DFT results

formula; symmetry; case; method; phonon contribution to the thermal conductivity along c at 300 K (Peierls–Boltzmann equation, GGA-PBEsol) [W/m-K]
ordered Mg0.5Hg0.5Te; #122; temperature: 300; DFT-PBEsol; 0.94
ordered ZnSe0.2S0.8; #119; temperature: 300; DFT-PBEsol; 15.35